Calculated properties

* ordered Hg₀.₂₅Cd₀.₇₅Te [P-43m], Hᵢ defect: r²SCAN+rVV10 with HSE06 band edges (remark: further charges may be stable) transition level above valence band (+1/-1) 1.08 eV, transition level below conduction band (+1/-1) 0.04 eV